Q: What does PET-OMat-S (machine-learned potential) give for Co2PtSiO4 in Fmm2?
A: The unit-cell volume (32 atoms) is 400.1 Å³ and the volume per atom is 12.50 Å³.

Q: What does r²SCAN+rVV10 give for AmHgCsSe3 in No. 63?
A: The unit-cell volume (24 atoms) is 759.6 Å³ and the volume per atom is 31.65 Å³.

Q: What does vdW-DF2 give for Cr2SiO4 in Fddd?
A: The unit-cell volume (56 atoms) is 660.2 Å³.

Task: estimate the rSCAN result for AlBP2 in No. 156.
Answer: unit-cell volume (Z = 1) 63.80 Å³

Task: estimate the r²SCAN+rVV10 result for BaPtBi in C2/m.
Answer: unit-cell volume (12 atoms) 369.1 Å³

Q: What does r²SCAN give for Gd2Ge2O7 in No. 1?
A: The unit-cell volume (66 atoms) is 859.3 Å³.

Task: estimate the HSEsol result for NbCsB2O6 in No. 31.
Answer: unit-cell volume 288.4 Å³ and number of formula units Z 2

Task: estimate the HISS result for Rh2Ti in No. 65.
Answer: unit-cell volume 167.1 Å³ and number of atoms in the cell 12

Task: estimate the r²SCAN+SOC result for Ti2NSb in No. 160.
Answer: unit-cell volume (hexagonal axes) 173.7 Å³ and number of atoms in the cell 12

Q: What does r²SCAN give for Na3SbS3 in No. 198?
A: The unit-cell volume (Z = 4) is 650.4 Å³ and the volume per atom is 23.23 Å³.

Q: What does PBEsol give for YLa5O9 in No. 8?
A: The unit-cell volume is 465.6 Å³ and the number of atoms in the cell is 30.

Task: estimate the r²SCAN+U result for Al2GdCeO6 in No. 44.
Answer: unit-cell volume 211.0 Å³ and number of formula units Z 2